Calculated properties

[SevenNet-0 (machine-learned potential)] KB2SbO6 (R-3): bulk modulus = 51 GPa
[BLYP] Bi12TiO20 (I23): bulk modulus = 37 GPa
[r2SCAN+rVV10] strontium calcium antimonide (SrCaSb) (I4/mmm): bulk modulus = 36 GPa
[r²SCAN] hafnium titanium nitride (Hf2TiN) (Immm): bulk modulus = 166 GPa